DFT results

r²SCAN gives ZnPt$_4$Si$_3$ (space group Pm, #6) a CIE 1976 lightness of 74, a CIELAB a* (+ red, − green) of 1, a CIE 1976 b* coordinate of -2 and a CIELAB chroma C* of 2. r²SCAN predicts that Rh$_2$NiLu$_3$ (space group P4/mmm, #123) has a ρλ figure of merit along the worst transport axis of 16.1 ×10⁻¹⁶ Ω m². r²SCAN+U+rVV10 gives HfCoF$_6$ (space group C2/m, #12) a distance to the convex hull of 100 meV atom⁻¹, a ρ$_{calc}$ of 5.60 g/cc and a ΔE$_f$ with SOC of -3.336 eV per atom. r²SCAN predicts that Y5BS4 (space group I4/m) has a ΔH$_f$ of -2.0 eV per atom. r²SCAN predicts that ScCu$_5$O$_4$ (space group Pc, #7) has a volume of 12 A^3/atom. r²SCAN gives OsTlRbF6 (space group P312) a volume of 21 A^3/atom. r²SCAN predicts that Rh$_2$Y$_3$ (space group I4/mcm, #140) has a mean atoms-in-molecules (AIM) charge on Y of 1.49 e and a mean atoms-in-molecules (AIM) charge on Rh of -2.24 e. M06 gives NaHf2N3 (space group P-3m1) (-0.5% biaxial strain in the (0001) plane) a calculated E$_g$^dir of 4.537 eV. r²SCAN shifted to the HSE06 gap predicts that ZnCdMg$_6$O$_8$ (space group P4/mmm, #123) has a n(0) of 1.81, an optical dielectric constant of 3.27, an optical constant n at 589 nm of 1.84, a long-wavelength birefringence of 0.018, a refractive-index anisotropy at 589 nm of 0.021 and an Abbe's number of 43. SevenNet-0 (machine-learned potential) predicts that UAg$_2$O$_4$ (space group I4/mmm, #139) has a compression modulus of 96 GPa. r²SCAN gives Er2Mo2C3 (space group C2/m) an average Bader volume of Er of 14.8 Å^3, an average Bader volume of Mo of 16.1 Å^3 and an average Bader volume of C of 13.1 Å^3. r²SCAN+U gives Fe$_3$Mn$_3$BaO$_{11}$ (space group Cmcm, #63) a volume of 11 A^3/atom. r²SCAN+U+rVV10 predicts that CuAl$_2$Se$_4$O$_{12}$ (space group P2$_1$/c, #14) has a distance to the convex hull of 5 meV atom⁻¹ and a ρ$_{calc}$ of 4.20 g/cc. r²SCAN+rVV10 shifted to the HSE06 gap predicts that TaGaBr$_6$ (space group C2/m, #12) has a refractive index at 589 nm for light polarized at 54° to a of 0.96, a refractive index n$_b$ at 589 nm of 2.38 and a n (λ = 589 nm, E at 36° to c) of 2.63. r²SCAN gives Fe$_2$Ta$_2$Y (space group I4/mmm, #139) (remark: metallic, and in good metals electrons carry most of the heat) a Pugh ratio (K/G) of 2.31, a longitudinal sound velocity of 4.31 km s⁻¹, a shear-wave speed c$_s$ of 2.26 km s⁻¹, an average sound speed v$_{avg}$ of 2.53 km s⁻¹, a Debye temperature T$_D$ of 288 K and a minimum phonon thermal conductivity of 0.72 W/mK. r²SCAN gives AuPt$_2$Ba$_6$N (space group R3, #146) a mean atoms-in-molecules (AIM) charge on Ba of 1.09 e, a mean atoms-in-molecules (AIM) charge on Pt of -1.71 e, a mean atoms-in-molecules (AIM) charge on Au of -1.29 e and a mean atoms-in-molecules (AIM) charge on N of -1.84 e. HSE predicts that a Ru-for-Co substitution (next to 1 Cu, 1 In and 6 Sb) in Co$_2$Cu$_2$In$_3$Sb$_3$ (space group P3m1, #156) (1/6 substitution) (remark: doubtful: it includes the strain energy of another functional's geometry) has a substitution energy E$_{sub}$ of -0.8 eV. r²SCAN gives Zn$_8$Pt$_4$Y (space group I4/mmm, #139) an interband part of Im ε(ω) at a photon energy of 3 eV of 7.5 and an interband part of Im ε(ω) at a photon energy of 5 eV of 7.3. HSE gives a Ga vacancy defect in GaZnAgS$_3$ (space group Cm, #8) a (-2/-3) CTL above the VBM of 1.55 eV and a (-2/-3) CTL below the CBM of 0.39 eV. r²SCAN gives Zn$_2$AuRh (space group P4/mmm, #123) an ω$_p$ of 5.70 eV, a root-mean-square Fermi velocity of 7.32 ×10⁵ m/s, a ρ$_0$ × λ of 13.2 ×10⁻¹⁶ Ω m², a min. plasma freq. of 4.79 eV, a largest principal plasma frequency of 6.10 eV and a ρλ product along the best axis of 11.4 ×10⁻¹⁶ Ω m². r²SCAN gives B$_9$C$_3$N$_8$ (space group Pm, #6) a volume of 9 A^3/atom. r²SCAN with spin–orbit coupling predicts that holes in TeSe2 (space group R-3m) (remark: The undoped crystal's own electrons and holes change the coefficient by 10 μV/K or more up to 10¹⁹ per cm³ at 300 K, up to 10²⁰ at 600 K and up to 10²⁰ at 900 K, and the second set's often at heavier doping and lower temperature too. Those values, of which some even have their sign reversed, hang on the gap, and on giving electrons and holes the same relaxation time. r2SCAN usually makes a gap too narrow. HSE06 gives these bands a gap of 0.21 eV) has a thermoelectric power (TEP) at room temperature with doping of 1e+18 per cubic centimetre of 70 μV/K, a thermoelectric power (TEP) at room temperature with doping of 1e+19 per cubic centimetre of 328 μV/K, a thermoelectric power (TEP) at room temperature with doping of 1e+20 per cubic centimetre of 217 μV/K and a thermoelectric power (TEP) at room temperature with doping of 1e+21 per cubic centimetre of 77 μV/K. r²SCAN+rVV10 gives a Sn-for-Al substitution (site 1 of 4) in Al$_2$GaAsSb$_2$ (space group P3m1, #156) (1/16 substitution) a substitution energy E$_{sub}$ of 1.2 eV. r²SCAN predicts that TiGeRuO$_6$ (space group P4$_2$nm, #102) has a volume of 10 A^3/atom. r²SCAN predicts that Hf<sub>2</sub>VPd (space group P4/mmm) has an electronic density of states at the Fermi level N(E$_F$) of 0.83 per eV per atom. r²SCAN gives Cu$_2$ScAs$_2$ (space group P$\bar{3}$m1, #164) a volume of 17 A^3/atom. PBEsol+DMFT predicts that RhIrSrS$_6$ (space group P312, #149) has a calculated band gap of 0.0 eV. r²SCAN with spin–orbit coupling gives CrNi$_3$Se$_4$ (space group P$\bar{4}$3m, #215) an orbital contribution to the Ni magnetic moment with spins oriented along the c axis of 0.056 μ_B and a local orbital moment on Ni for spin quantisation along the a axis of 0.048 μ_B. r²SCAN predicts that Sc$_2$Si$_2$O$_7$ (space group P2$_1$/c, #14) has a ρ$_{calc}$ of 3.34 g/cc, an E$_{compound}$ − E$_{competing}$ phases of 64 meV atom⁻¹ and an E$_{coh}$ of 6.77 eV per atom. When Sc2Si2O7 (thortveitite, C2/m) is measured, the density is 3.3 g/cm³. r²SCAN predicts that Pt$_3$MoSi$_4$ (space group Pnma, #62) has a real relative permittivity (n² − k²) at 633 nm of 14 and an imaginary part of the dielectric constant at a wavelength of 633 nm of 15. r²SCAN gives SrCdHf<sub>2</sub>O<sub>6</sub> (space group Cmcm) a ΔH$_f$ of -3.2 eV per atom. r²SCAN with spin–orbit coupling predicts that n-type conduction in Ga$_5$As$_2$PS$_3$ (space group Pmm2, #25) has a peak thermoelectric power factor per relaxation time at room temperature of 5.2 ×10¹⁰ W/(m K² s), a peak thermoelectric power factor per relaxation time at 600 K of 17 ×10¹⁰ W/(m K² s) and a peak thermoelectric power factor per relaxation time at 900 K of 38 ×10¹⁰ W/(m K² s).